First-principles data

r2SCAN meta-GGA gives SrAl2Si2 (P-3m1, No. 164) a net magnetic moment per formula unit of 0.00 μB.
r2SCAN meta-GGA gives CsFeMoO5 (Pnma, No. 62) a net magnetic moment per formula unit of 0.00 μB.
r2SCANh gives Y17Bi6GaO36 (P1) a net magnetic moment per formula unit of 0.00 μB.
r2SCAN meta-GGA predicts that Ru3B5 (P-6m2) has a net magnetic moment per formula unit of 0.00 μB.
DFT (PBE) predicts that SmScSb (I4/mmm) (remark: 4f moments left out) has a net magnetic moment per formula unit of 0.00 μB.
r2SCAN+D3(BJ)+SOC predicts that HfVSe4 (P2/m, No. 10) has a net magnetic moment per formula unit of 1.15 μB.
r2SCANh gives Ga16SbAs11P4 (I-42m, No. 121) a net magnetic moment per formula unit of 0.00 μB.
optB86b-vdW gives Zn2ScAlS5 (P3m1, No. 156) a net magnetic moment per formula unit of 0.00 μB.
optB86b-vdW predicts that ScTiSe4 (P2/m, No. 10) has a net magnetic moment per formula unit of 0.00 μB.
r2SCAN meta-GGA gives KPtH2 (P4/mmm, No. 123) a net magnetic moment per formula unit of 0.00 μB.
DFT (PBEsol) gives Cs4PtSn9 (I4mm) a net magnetic moment per formula unit of 0.00 μB.
r2SCAN+U gives BaMnTaO5 (C2/m, No. 12) a net magnetic moment per formula unit of 0.00 μB.
DFT (PBEsol) gives TaCrFe2Ir12 (Pmm2, No. 25) (remark: not the ground state) a net magnetic moment per formula unit of 7.07 μB.
r2SCAN+U gives NaLiMn2O6 (C2/c, No. 15) (remark: the magnetic order is undecided) a net magnetic moment per formula unit of 4.0 μB.
OFR2 predicts that Co2Si (Fm-3m, No. 225) has a net magnetic moment per formula unit of 0.37 μB.
r2SCAN meta-GGA gives Mn7Ir4Ga (I-4m2, No. 119) a net magnetic moment per formula unit of 4.06 μB.
DFT-LDA predicts that CuPd4O8 (R3m, No. 160) has a net magnetic moment per formula unit of 0.00 μB.
HSE06 hybrid DFT gives TlLa11Nb4O28 (Pm, No. 6) a net magnetic moment per formula unit of 0.00 μB.
r2SCAN meta-GGA predicts that La3Ru2Cu (Pnma, No. 62) has a net magnetic moment per formula unit of 0.00 μB.
r2SCAN+rVV10 predicts that damiaoite (PtIn2) has a net magnetic moment per formula unit of 0.00 μB.
optB86b-vdW gives Bi4MgTe7 (P-3m1) a net magnetic moment per formula unit of 0.00 μB.
r2SCAN+U predicts that CsPuSnCl6 (P312) has a net magnetic moment per formula unit of 5.00 μB.
r2SCAN+rVV10 predicts that CaZnN (P4/nmm, No. 129) has a net magnetic moment per formula unit of 0.00 μB.
HSE06 hybrid DFT predicts that LiYOSe (P4/nmm, No. 129) has a net magnetic moment per formula unit of 0.00 μB.
r2SCAN meta-GGA predicts that InAl3N4 (Cm, No. 8) has a net magnetic moment per formula unit of 0.00 μB.
r2SCAN meta-GGA predicts that Tl3SeBr (Pnma, No. 62) has a net magnetic moment per formula unit of 0.00 μB.
r2SCAN+rVV10 gives Rb2SrUTe4 (P2/m, No. 10) a net magnetic moment per formula unit of 2.0 μB.
r2SCAN meta-GGA predicts that Ni3Cu3InSn (Pmm2, No. 25) (remark: another spin order may be lower) has a net magnetic moment per formula unit of 0.75 μB.
HSE06 hybrid DFT predicts that Sc3Ti3Zn7 (R3m, No. 160) (remark: another spin order may be lower) has a net magnetic moment per formula unit of 5.94 μB.
r2SCAN+rVV10 predicts that Na2CdTe2 (Ibam, No. 72) has a net magnetic moment per formula unit of 0.00 μB.
r2SCAN meta-GGA predicts that WO3 (Pmn2_1, No. 31) has a net magnetic moment per formula unit of 0.00 μB.
r2SCAN+rVV10 gives VSbF8 (P2_1, No. 4) a net magnetic moment per formula unit of 0.00 μB.